First-principles data

r²SCAN+rVV10 gives As₂SO₆ (P2₁2₁2) a magnetic moment per atom of 0.00 μB per atom.